{"formula": "LiMg2InO4", "sg": "Cmmm, No. 65", "case": "interstitial hydrogen atom", "xc": "the study of a defect in DD-RSH-CAM (with r²SCAN+rVV10's lattice and size correction)", "H⁺ interstitial formation energy for EF at the top of the valence band (DD-RSH-CAM, chemical potential set by H2 gas) [eV]": -3.21}